Calculated properties

Y4PtSeS2 (P2/m, No. 10) by r2SCAN => absorptive part of the interband relative permittivity at 3 eV 4.8, absorptive part of the interband relative permittivity at 5 eV 6.1
CrFeNi2 (P4/mmm, No. 123) by r2SCAN+SOC => orbital moment of Ni for c-axis magnetisation 0.013 μ_B, mL(Ni) with spins along the a direction 0.015 μ_B
ordered Ba0.25Sr0.25Ca0.5S2 (P422, No. 89) by HSE06 => mean atomic volume 23.3 Å³ per atom
BaP4Te2 (Pnma, No. 62) by r2SCAN => RMS displacement per Cartesian direction of P atoms at 0 K 5.0 pm, RMS displacement per Cartesian direction of P atoms at 300 K 10.0 pm, RMS displacement per Cartesian direction of Te atoms at 0 K 4.3 pm, RMS displacement per Cartesian direction of Te atoms at 300 K 11.8 pm, RMS displacement per Cartesian direction of Ba atoms at 0 K 4.4 pm, RMS displacement per Cartesian direction of Ba atoms at 300 K 12.2 pm
C16H16ClNO2S (P-1, No. 2) by HSE06 => computed Eg (direct) 3.89 eV, computed band gap with SOC 3.86 eV
K8TiAs4 (Fd-3m, No. 227) by r2SCAN+rVV10 => rms vibrational amplitude of potassium along a single axis at T = 298 K 0.159 angstrom, rms vibrational amplitude of titanium along a single axis at T = 298 K 0.107 angstrom, rms vibrational amplitude of arsenic along a single axis at T = 298 K 0.123 angstrom
Sc4Zn3In (R-3m, No. 166) by r2SCAN => per-atom electron population of the occupied In(5p) states 3.1, mean energy of the filled indium 5p states measured from the Fermi level -2.34 eV
MnFe (P4/nmm, No. 129) by r2SCAN => max. atomic-sphere spin moment ms 3.49 μ_B
V6WFe5 (Immm, No. 71) by r2SCAN => computed band gap with SOC 0.00 eV
SrGeS2 (C2/m, No. 12) by r2SCAN+rVV10 shifted to the HSE06 gap => theoretical maximum power conversion efficiency of a 0.5 μm thick solar cell from direct absorption 27.5 %
PdCu deposited on 6H-SiC(000-1) by r2SCAN with HSE06 band edges (remark: this method failed its lab check) => electron Schottky barrier 1.82 eV, hole Schottky barrier 1.08 eV
Tl3Sc2InSe6 (C2/m, No. 12) by r2SCAN+rVV10 => per-atom electron population of the occupied Tl(6s) states 1.9, mean energy of the filled thallium 6s states measured from the valence band edge -5.29 eV, per-atom electron population of the occupied Tl(6p) states 1.0, per-atom electron population of the occupied Sc(3d) states 1.6, per-atom electron population of the occupied In(5s) states 1.0, mean energy of the filled indium 5s states measured from the valence band edge -6.74 eV
Hf11Co4Al9 (Cmmm, No. 65) by r2SCAN => formation energy per atom -0.46 eV per atom
ordered Cd0.5Zn0.5Te0.5Se0.5 (Cc, No. 9), conduction electrons by HSE06+SOC => peak τ-scaled power factor σS²/τ at 300 K 1.3 ×10¹⁰ W/(m K² s), peak τ-scaled power factor σS²/τ at 600 K 3.7 ×10¹⁰ W/(m K² s), peak τ-scaled power factor σS²/τ at 900 K 6.5 ×10¹⁰ W/(m K² s)
ordered MgSe0.8S0.2 (Immm, No. 71), Se self-interstitial, optimal growth conditions for forming the defect by r2SCAN with HSE06 band edges => formation energy (charge +2, Fermi level at VBM) 1.95 eV, formation energy (charge -1, Fermi level at VBM) 5.82 eV
Cu4SiP8 (I41/a, No. 88) by r2SCAN => K0 97 GPa
Tb6OsI10 (P-1, No. 2) by r2SCAN+rVV10 => averaged Tb self-IFC 109 N/m, averaged Os self-IFC 253 N/m, averaged I self-IFC 53 N/m
BaCu2P2 (I4/mmm, No. 139) by PBEsol (remark: without LO-TO splitting) => top zone-centre optical mode 291 cm-1
C2/m SrBi2O4(100)/Fm-3m CrN(100) heterostructure by r2SCAN+rVV10 with HSE06 band edges => VBM of SrBi2O4 relative to CrN -1.39 eV, CBM of SrBi2O4 relative to CrN 0.52 eV
amorphous Al39Ta36Ti25 oxide by r2SCAN+rVV10 (remark: a learned potential made the glass; this method failed its lab check; its conductivities tend to be low) => Allen–Feldman κ at 100 K 0.401 W/m·K, Allen–Feldman κ at 150 K 0.581 W/m·K, Allen–Feldman κ at 200 K 0.716 W/m·K, Allen–Feldman κ at 250 K 0.816 W/m·K, Allen–Feldman κ at 400 K 0.988 W/m·K, Allen–Feldman κ at 500 K 1.05 W/m·K
Hf4AuZnC2 (11-20) (P-6m2, No. 187), 8.1-Å-thick slab by HSE06 => vacuum work function 3.32 eV
La2WO6 (P212121, No. 19) by r2SCAN (remark: without LO-TO splitting) => top zone-centre optical mode 817 cm-1
Sr6Se5 (C2/m, No. 12) by r2SCAN+SOC (remark: The undoped crystal's own electrons and holes change the coefficient by 10 μV/K or more up to 10¹⁸ per cm³ at 300 K, up to 10²⁰ at 600 K and up to 10²⁰ at 900 K, and the second set's often at heavier doping and lower temperature too. Those values, of which some even have their sign reversed, hang on the gap, and on giving electrons and holes the same relaxation time. r2SCAN usually makes a gap too narrow. HSE06 gives these bands a gap of 0.71 eV) => undoped Seebeck coefficient α at 300 K (scattering rate ∝ DOS) -743 uV/K, undoped Seebeck coefficient α at 600 K (scattering rate ∝ DOS) -390 uV/K, undoped Seebeck coefficient α at 900 K (scattering rate ∝ DOS) -272 uV/K
vacancy-ordered double perovskite Rb2TeBr6, valence-band holes by HSE06+SOC => peak τ-scaled power factor σS²/τ at 300 K 21 ×10¹⁰ W/(m K² s), peak τ-scaled power factor σS²/τ at 600 K 30 ×10¹⁰ W/(m K² s), peak τ-scaled power factor σS²/τ at 900 K 34 ×10¹⁰ W/(m K² s)